Formula & Symmetry & Case & Theory & Remark & Result \\
\hline
Y$_{10}$Ta$_4$O$_{25}$ (yttrium tantalum oxide) & Pm & - & r2SCAN meta-GGA & - & electron effective mass 1.40 mₑ \\
hcp Eu & P6$_3$/mmc & - & r2SCAN meta-GGA & - & plasma frequency ω$_p$ 1.62 eV; r.m.s. Fermi speed 1.76 ×10⁵ m/s; interconnect figure of merit ρλ 38.3 ×10⁻¹⁶ Ω m²; minimum plasma frequency 1.28 eV; largest intraband plasma frequency 1.76 eV; figure of merit ρλ along the optimal transport axis 35.3 ×10⁻¹⁶ Ω m² \\
TiRuIrAl intermetallic & F$\bar{4}$3m & - & HSE06 hybrid DFT & - & ε$_{inf}$ 24.2; refractive index 4.92; birefringence 0.000; reflectivity below the band gap 0.439; clamped-ion polarisability 11.8 Å³ per formula unit \\
Li2VOF4 & Cc & - & r2SCAN+U shifted to the HSE06 gap & - & static refractive index n(0) 1.62; ε$_{inf}$ 2.61; n at 589 nm 1.64; birefringence in the long-wavelength limit 0.295; birefringence (λ = 589 nm) 0.327; Abbe number 34 \\
NaBiTiO$_4$ (sodium bismuth titanium oxide) & P2$_1$/c & - & r2SCANh & - & magnetic moment 0.00 μB/atom \\
forsterite (Mg$_2$SiO$_4$) & - & silicon-on-magnesium antisite (Si$_{\mathrm{Mg}}$), site 4c at 0.22 0.25 0.49, in the growth that favours it most & r2SCAN with HSE06 band edges & further charges may be stable & formation energy in the +2 charge state with the Fermi level at the valence band maximum -5.26 eV; formation energy in the 0 charge state with the Fermi level at the valence band maximum 4.62 eV \\
Y$_3$Ni$_2$Ge$_2$ (yttrium nickel germanide) & Immm & - & r2SCAN meta-GGA & - & density of states at the Fermi level 0.68 per eV per atom \\
B1 P2 Zr6 & P$\bar{6}$2m & - & r2SCAN meta-GGA & - & ρλ along the worst axis 102 ×10⁻¹⁶ Ω m² \\